r2SCAN gives Li2SO4·H2O (P21) a C46 of -0.7 GPa.
r2SCAN gives Y2Pd3Ga4 (Cmce) an Y 4d electron count per atom (filled states) of 2.1, a normalized first moment of the occupied Y 4d projected density of states about EF of -2.37 eV, a Pd 4d electron count per atom (filled states) of 9.2, a normalized first moment of the occupied Pd 4d projected density of states about EF of -3.59 eV, a Ga 4s electron count per atom (filled states) of 1.1 and a normalized first moment of the occupied Ga 4s projected density of states about EF of -6.58 eV.
r2SCAN gives CrB5 (P-6m2) a maximum atomic magnetic moment μ_max of 1.51 μB, a saturation magnetization of 0.00 T and an absolute spin polarisation at the Fermi level of 0.00 %.
r2SCAN gives Zr3Cu4Si2 on AlGaAs2(001) an interfacial energy σ of 0.58 J/m².